According to BSE on r2SCAN, trigonal Hf2(CN2)N2 in P-3m1 has a linear dichroism of the N K edge of 5.44 Mb and a depth of the N K edge's first peak under the conduction band by the Bethe-Salpeter equation of 0.8 eV.